{"compound": "Ag5 Pt1 Sc6", "space_group": "Immm", "method": "r2SCAN", "elastic stiffness C11 [GPa]": 149, "elastic stiffness C12 [GPa]": 80.5, "elastic stiffness C13 [GPa]": 63.3, "elastic stiffness C22 [GPa]": 126, "elastic stiffness C23 [GPa]": 82.5, "elastic stiffness C33 [GPa]": 147}
{"compound": "La2 N1 Ni1", "space_group": "Cmcm", "method": "r2SCAN", "elastic stiffness C11 [GPa]": 138, "elastic stiffness C12 [GPa]": 56.8, "elastic stiffness C13 [GPa]": 51.2, "elastic stiffness C22 [GPa]": 126, "elastic stiffness C23 [GPa]": 59.2, "elastic stiffness C33 [GPa]": 137}